{"formula": "rhombohedral CsGeCl3", "sg": "R3m", "xc": "rev-vdW-DF2", "unit cell volume (hexagonal axes) [Å³]": 465.3, "number of formula units Z": 3, "volume per atom [Å³]": 31.02}
{"formula": "YZrTe", "sg": "P4/nmm", "xc": "r2SCAN+SOC", "unit-cell volume (6 atoms) [Å³]": 150.2}
{"formula": "Ga4PAs2Sb", "sg": "I-42m", "xc": "PET-OMAD-S (machine-learned potential)", "unit cell volume [Å³]": 372.3, "number of atoms in the cell": 16}
{"formula": "Cd3Se2S", "sg": "Cc", "xc": "vdW-DF-cx", "unit-cell volume (24 atoms) [Å³]": 653.0, "volume per atom [Å³]": 27.21}
{"formula": "Cd2AsCl", "sg": "P-4m2", "xc": "DFT-r2SCAN", "unit cell volume (4 atoms) [Å³]": 115.1}
{"formula": "wurtzite indium monoarsenide", "sg": "P63mc", "xc": "DFT-PBEsol", "volume of the conventional unit cell [Å³]": 112.9, "number of formula units Z": 2}
{"formula": "VPtSe4", "sg": "P-3m1", "xc": "rev-vdW-DF2", "unit cell volume [Å³]": 124.6, "number of formula units Z": 1, "volume per atom [Å³]": 20.77}
{"formula": "AuAgMg2", "sg": "Fm-3m", "xc": "DFT-PBEsol", "volume of the unit cell (16 atoms) [Å³]": 277.9}
{"formula": "YbCd2P2", "sg": "P-3m1", "xc": "mBEEF", "unit cell volume (Z = 1) [Å³]": 109.9}
{"formula": "Zn2Al", "sg": "C2/m", "xc": "DFT-PBEsol", "cell volume (Z = 4) [Å³]": 179.5}
{"formula": "AuAg2Sn3", "sg": "Fmm2", "xc": "DFT-PBEsol", "conventional cell volume (Z = 4) [Å³]": 508.6, "volume per atom [Å³]": 21.19}
{"formula": "Ca3Sn2PbHg3O6Cl6", "sg": "Cm", "xc": "MACE-MPA-0 (machine-learned potential)", "cell volume V (42 atoms) [Å³]": 892.8}